First-principles data

1. CdZn2S3 (space group P3m1): LDA volume of the conventional unit cell (Z = 1) 120.9 Å³
2. PtCo5Pd2 (space group P3m1): LDA volume of the conventional unit cell 95.27 Å³, number of atoms in the cell 8
3. zinc-blende SiGe (space group F-43m): optB88-vdW volume of the conventional unit cell 176.8 Å³, number of formula units Z 4
4. CaRh6Se8 (space group R-3): r2SCAN volume of the conventional unit cell (hexagonal axes, 45 atoms) 890.1 Å³